Calculated properties

* Sn4Se7S (R3m): rev-vdW-DF2 conventional cell volume (hexagonal axes) 955.5 Å³, number of formula units Z 3
* K2Hf3Pd9P7 (P-6): r2SCAN volume of the conventional unit cell 346.3 Å³, number of formula units Z 1, volume per atom 16.49 Å³
* Hf7Ti2O9 (P-62m): r²SCAN+U unit-cell volume 217.3 Å³, number of formula units Z 1
* Pb4Bi5Te5 (Imm2): r²SCAN+rVV10 unit cell volume (28 atoms) 962.6 Å³
* orthorhombic PbO (plumbous oxide) (Imma): HSE06 unit-cell volume 723.5 Å³, number of formula units Z 16, volume per atom 22.61 Å³
* rhombohedral InB4P5 (R3m): PBEsol cell volume V (hexagonal axes) 409.9 Å³, number of formula units Z 3
* LiAuS (Fddd): r2SCAN cell volume V (48 atoms) 914.9 Å³
* monoclinic Zn2GeSiN4 (P21): PET-OMat-S (machine-learned potential) unit cell volume 178.2 Å³, number of formula units Z 2
* tetragonal Y2Ga3N5 (I4/mmm): MACE-MPA-0 (machine-learned potential) unit cell volume (Z = 2) 248.3 Å³, volume per atom 12.41 Å³
* orthorhombic KSbF4 (Pmmn): r2SCAN volume of the conventional unit cell (Z = 8) 847.2 Å³, volume per atom 17.65 Å³
* rhombohedral SrCaF4 (R-3m): PET-MAD-S 1.6 (machine-learned potential) conventional cell volume (hexagonal axes) 535.0 Å³, number of formula units Z 6
* tetragonal Mn4BC (P4/mbm): HSE12s unit cell volume (Z = 4) 200.1 Å³, volume per atom 8.336 Å³
* rhombohedral Sc2InAl2N5 (R-3m): LDA cell volume V (hexagonal axes) 302.1 Å³, number of atoms in the cell 30, volume per atom 10.07 Å³
* cubic FePt (iron platinum) (Pm-3m): PBEsol (remark: not the ground state) unit cell volume 27.55 Å³, number of formula units Z 1, volume per atom 13.77 Å³
* NbPt (P4/nmm): rSCAN unit-cell volume (Z = 2) 66.13 Å³
* tetragonal YCu4Al2 (I4/mmm): r2SCAN cell volume V 206.2 Å³, number of atoms in the cell 14
* monoclinic Cd8TeSe4S3 (Cm): r2SCAN volume of the unit cell (32 atoms) 905.5 Å³
* orthorhombic Li2HfO3 (lithium metahafnate) (Cmmm): r2SCAN unit cell volume 126.7 Å³, number of formula units Z 2, volume per atom 10.56 Å³
* MgCaAuAg (F-43m): PBEsol unit-cell volume (Z = 4) 328.1 Å³
* GeSi3C3Sn (Amm2): r²SCAN+SOC cell volume (Z = 2) 224.2 Å³, volume per atom 14.01 Å³
* orthorhombic LaNiIn4 (Cmcm): r2SCAN cell volume 551.5 Å³, number of formula units Z 4
* cubic LiAg3Cl4 (P-43m): r2SCAN unit cell volume 199.7 Å³, number of atoms in the cell 8, volume per atom 24.97 Å³
* PdAu3Sn6 (P3m1): r2SCAN conventional cell volume 236.5 Å³, number of atoms in the cell 10
* rhombohedral Sc2ZrAs2Se2 (R-3m): r²SCAN+rVV10 volume of the unit cell (hexagonal axes, 21 atoms) 479.2 Å³